Computed values

zinc manganese oxide (Zn2MnO4) [P4322] was studied in r2SCAN+U, where its electron effective mass m* equals 5.10 m₀.
Within DFT-r2SCAN, F6 Rb1 Se1 [R-3m] is found to have an electron effective mass m* of 7.00 m₀.
Within r2SCAN+U, scandium indium molybdenum oxide (ScInMo2O8) [P-3m1] is found to have an electron effective mass m* of 1.50 m₀.
Within DFT-r2SCAN, potassium iron platinum oxide (KFePt3O8) [Cm] is found to have an electron effective mass m* of 9.80 m₀.
Within r2SCAN+rVV10, Cu1 Nd2 Rb1 S3 Se1 [Cmcm] is found to have an electron effective mass m* of 0.67 m₀.
Within MS0, C6N6S3 [P21] (at 2 GPa) is found to have an electron effective mass m* of 1.23 m₀.
Au1 H2 Li1 S2 [Pm] was studied in rev-vdW-DF2, where its electron effective mass m* equals 0.24 m₀.
A two-dimensional structure of Mo2 S2 Se1 Te1 [Cm] (2 ML) was studied in r2SCAN+D3(BJ), where its electron effective mass m* equals 0.55 m₀.